| Crystal | Symmetry | Functional | Remark | Result |
|---|---|---|---|---|
| ZnY2C | P63/mmc | r²SCAN | - | unit cell volume (Z = 2) 169.3 Å³ |
| ZrMg3 | Cmmm | r²SCAN | - | unit cell volume (Z = 2) 178.4 Å³ |
| Ti2Sr2O5 | Pmmm | r²SCAN | - | unit cell volume (Z = 1) 119.6 Å³ |
| Ag2NiAl4 | R-3m | GGA-PBEsol | - | unit cell volume (hexagonal axes, Z = 3) 329.4 Å³ |
| AlGaNi2Fe2Ti2 | P-4m2 | GGA-PBEsol | - | unit cell volume 96.68 Å³; number of formula units Z 1; volume per atom 12.08 Å³ |
| NiZrEr | Pnma | BEEF-vdW | - | unit cell volume (Z = 4) 251.5 Å³; volume per atom 20.96 Å³ |
| LiPN2 | I-42d | LDA | - | unit cell volume 145.0 Å³; number of atoms in the cell 16; volume per atom 9.059 Å³ |
| LiHCO3·H2O | P-1 | r2SCAN+rVV10 | - | unit cell volume (18 atoms) 167.2 Å³; volume per atom 9.290 Å³ |
| MgCdZn2O4 | Cm | MACE-MPA-0 (machine-learned potential) | - | unit cell volume (16 atoms) 214.3 Å³ |
| LaNd6BiO12 | R-3 | r2SCAN+rVV10 | - | unit cell volume (hexagonal axes) 1036 Å³; number of atoms in the cell 60; volume per atom 17.26 Å³ |
| ZrCuGa2 | Cmcm | r²SCAN | - | unit cell volume (16 atoms) 255.0 Å³ |
| InAl3As4 | P3m1 | HSE06 | - | unit cell volume 193.9 Å³; number of formula units Z 1 |
| rhombohedral BFO | - | SevenNet-0 (machine-learned potential) | not the ground state | unit cell volume (hexagonal axes, 30 atoms) 388.2 Å³ |
| ZnBeS2 | Pmc21 | r²SCAN | - | unit cell volume 135.1 Å³; number of formula units Z 2 |
| IrMgGe | P4/nmm | r²SCAN | - | unit cell volume (Z = 2) 102.8 Å³ |
| Au2AgMg3Ca6 | Cmmm | AM05 | - | unit cell volume (Z = 2) 642.3 Å³ |